First-principles data

When a Td-MoTe<sub>2</sub> contact to monolayer SnSe is calculated with r2SCAN+rVV10, the energy per unit area to separate the interface into unrelaxed slabs is 0.374 J m⁻², the interfacial spacing is 3.10 angstrom, the WF of the contact is 4.78 eV and the change in vacuum level upon adsorption of the 2D material is -0.122 eV.
We ran r2SCAN on V<sub>3</sub>W<sub>3</sub>Mo (space group P-1) and found that its ⟨q<sub>Bader</sub>⟩(V) is 0.64 e, its ⟨q<sub>Bader</sub>⟩(W) is -0.54 e and its ⟨q<sub>Bader</sub>⟩(Mo) is -0.30 e.